[r2SCAN] SrCu₂O₃ [No. 65]: volume of the conventional unit cell = 158.4 Å³, number of atoms in the cell = 12, volume per atom = 13.20 Å³
[r2SCAN] TaWB₃ [No. 63]: volume of the conventional unit cell = 192.2 Å³, number of formula units Z = 4
[vdW-DF2] α-Ti [P63/mmc]: volume of the conventional unit cell = 36.13 Å³, number of atoms in the cell = 2
[PET-MAD-S 1.6 (machine-learned potential)] HfTiSi₄ [No. 38]: volume of the conventional unit cell (12 atoms) = 181.4 Å³
[PBEsol] LiFeP [No. 129]: volume of the conventional unit cell = 77.40 Å³, number of formula units Z = 2
[r2SCAN] TiMn₆Ge₆ [No. 71]: volume of the conventional unit cell = 363.5 Å³, number of formula units Z = 2
[r2SCAN] β-cristobalite SiO₂ [No. 227]: volume of the conventional unit cell (24 atoms) = 405.6 Å³
[r²SCAN+U] Ba3FeMoO7 [I4mm]: volume of the conventional unit cell (Z = 2) = 357.4 Å³, volume per atom = 14.89 Å³